Computed values

Calculations on ZnSrOS (Cmcm) with MACE-MPA-0 (machine-learned potential) yield a unit cell volume of 289.4 Å³, a number of atoms in the cell of 16 and a volume per atom of 18.09 Å³.
Calculations on Hf3Ti3Fe4Ni2 (I4/mmm) with r²SCAN+rVV10 yield a volume of the unit cell of 337.4 Å³ and a number of atoms in the cell of 24.
With PBEsol, we obtain for VMoN₂ (P6̄) a unit cell volume of 109.6 Å³, a number of formula units Z of 3 and a volume per atom of 9.132 Å³.
With r²SCAN, we obtain for ilmenite-type ZnTiO3 (R-3) a cell volume V (hexagonal axes) of 309.0 Å³, a number of atoms in the cell of 30 and a volume per atom of 10.30 Å³.
Calculations on NiZnAl4 (I41/amd) with SevenNet-l3i5 (machine-learned potential) yield a unit cell volume of 391.7 Å³, a number of atoms in the cell of 24 and a volume per atom of 16.32 Å³.
With r²SCAN, we obtain for LaTeF (P6̄m2) a cell volume V (3 atoms) of 73.17 Å³ and a volume per atom of 24.39 Å³.
With vdW-DF3-opt2, we obtain for 1T-PtSeS a unit cell volume of 57.12 Å³ and a number of atoms in the cell of 3.
With HSE06+D3, we obtain for HgIn2Se4 (P-4m2) a unit cell volume of 202.0 Å³ and a number of formula units Z of 1.
Calculations on Cd4ZnSeTe4 (R3m) with PBEsol yield a cell volume (hexagonal axes) of 949.2 Å³, a number of formula units Z of 3 and a volume per atom of 31.64 Å³.
With SG4, we obtain for GaAl₃La₃ (Imm2) a volume of the conventional unit cell of 369.7 Å³ and a number of atoms in the cell of 14.
With BLYP, we obtain for LiAl(PO4)(OH) (P-1) a conventional cell volume (18 atoms) of 170.1 Å³.
With r²SCAN+U, we obtain for Ti₃Fe₃Li₄Sb₂O₁₆ (P1) a volume of the unit cell (Z = 1) of 299.9 Å³ and a volume per atom of 10.71 Å³.
With SevenNet-l3i5 (machine-learned potential), we obtain for HfSiO₄ (Pmma) a volume of the conventional unit cell (12 atoms) of 276.8 Å³.
With MACE-MPA-0 (machine-learned potential), we obtain for InAu₂ (P6₃/mmc) a unit cell volume of 118.9 Å³ and a number of atoms in the cell of 6.
Calculations on NiMgSb₂ (P3̄m1) with r²SCAN yield a volume of the conventional unit cell of 84.64 Å³, a number of formula units Z of 1 and a volume per atom of 21.16 Å³.
Calculations on Sr4CaCdPNBi2 (P4mm) with BEEF-vdW yield a cell volume V (Z = 1) of 314.7 Å³ and a volume per atom of 31.47 Å³.
With r²SCAN, we obtain for MgNiSi3 (Cmmm) a volume of the conventional unit cell (Z = 4) of 306.0 Å³.
Calculations on PbSiCSn (Pmm2) with rev-vdW-DF2 yield a unit cell volume (Z = 1) of 90.70 Å³.
Calculations on SrBaSbBr (R3m) with HSE06 yield a cell volume (hexagonal axes) of 481.9 Å³ and a number of formula units Z of 3.
Calculations on Bi₃Ga₄As (P4̄3m) with r²SCAN+rVV10 yield a volume of the unit cell (8 atoms) of 232.5 Å³ and a volume per atom of 29.06 Å³.
Calculations on CuPt₆Sc (P4/mmm) with BEEF-vdW yield a unit cell volume (Z = 1) of 125.8 Å³.
With PBEsol, we obtain for NiCu3 (P-6m2) a unit cell volume of 44.04 Å³ and a number of atoms in the cell of 4.
Calculations on Si₆CSn₂Ge₃ (Cm) with SevenNet-0 (machine-learned potential) yield a unit cell volume (Z = 2) of 502.3 Å³ and a volume per atom of 20.93 Å³.
With PET-OMAD-S (machine-learned potential), we obtain for B2 RuZr (Pm3̄m) a unit cell volume of 33.68 Å³ and a number of formula units Z of 1.
Calculations on Zr2Rh2AsP (P-4m2) with r²SCAN+D3(BJ)-ATM yield a cell volume of 108.0 Å³ and a number of formula units Z of 1.
With PET-OMat-S (machine-learned potential), we obtain for Sn₂NiCoCa (I4̄m2) a unit-cell volume of 206.6 Å³ and a number of atoms in the cell of 10.
Calculations on BaAu5 (P6/mmm) with PET-OMat-S (machine-learned potential) yield a unit-cell volume (6 atoms) of 138.0 Å³.
Calculations on SnU₃Cs₃Se₈ (R3̄m) with r²SCAN+rVV10 yield a volume of the conventional unit cell (hexagonal axes) of 1574 Å³, a number of atoms in the cell of 45 and a volume per atom of 34.97 Å³.
With r²SCAN, we obtain for Ga₂₂ZnZrAs₂₄ (Imm2) a conventional cell volume of 2207 Å³ and a number of formula units Z of 2.
Calculations on Zn₃Hg₂Se₂Te₃ (R3m) with LDA yield a cell volume (hexagonal axes) of 828.0 Å³ and a number of formula units Z of 3.
With r²SCAN+rVV10, we obtain for SnHf₂CaS₆ (Pmc2₁) a unit-cell volume (20 atoms) of 462.0 Å³ and a volume per atom of 23.10 Å³.
Calculations on PtRuGeSi (P2₁) with PET-OMat-S (machine-learned potential) yield a volume of the unit cell of 122.9 Å³ and a number of formula units Z of 2.